First-principles data

## amorphous Al0.82Si0.12Hf0.06O0.636N0.636
r²SCAN+rVV10 results
remark: a learned potential made the glass
harmonic heat capacity (500 K): 0.843 J/(g K)
harmonic heat capacity (600 K): 0.891 J/(g K)

## chalcopyrite cadmium germanium phosphide (I-42d, #122)
HSE06 hybrid DFT results
lattice constant a: 5.762 Å
lattice constant c: 10.84 Å
density: 4.558 g/cm³
mean distance to the nearest neighbour: 2.394 Å
shortest distance from Ge to its first shell of neighbours: 2.337 Å
longest distance from Ge to its first shell of neighbours: 2.337 Å
measured: a = 5.741, c = 10.775 Å (chalcopyrite, 298 K), density 4.48 g/cm³ (chalcopyrite)

## double perovskite Ca2CrSbO6, 300 K
r²SCAN+U results
lattice thermal conductivity within one 100 nm grain (a): 5.3 W/(m K)
lattice thermal conductivity within one 100 nm grain (b): 5.1 W/(m K)
lattice thermal conductivity within one 100 nm grain (c): 5.3 W/(m K)

## β-K2SO4-type barium orthosilicate, N_{O} center, 4c site (0.49, 0.25, 0.58), most favorable growth conditions for this defect
r²SCAN with HSE06 band edges results
formation energy with Fermi level at valence band top (charge 0): 1.77 eV
formation energy with Fermi level at valence band top (charge -1): 4.49 eV